crystal, symmetry, functional, result, measured
Pd(BF4)F, P-1, r2SCAN meta-GGA, calculated density 4.09 g/cc; ΔE vs. competing phases -11 meV/atom; crystal binding energy relative to isolated atoms 4.43 eV/atom, -
BeZn₂S₂Se, P3m1, PET-OMat-S (machine-learned potential), heat of formation -0.79 eV/atom, -
BaCdSiS4, I-4, r2SCAN meta-GGA, calculated density 3.69 g/cc; crystal binding energy relative to isolated atoms 4.13 eV/atom, -
HfSiO4, Cmmm, GGA-PBE, total (electronic + ionic) dielectric constant 24.9, HfSiO4 (amorphous): static permittivity 15